FeGaI<sub>6</sub> (Cm, monoclinic); HSE06+D3; volume of the unit cell (Z = 2): 756.1 Å³; volume per atom: 47.25 Å³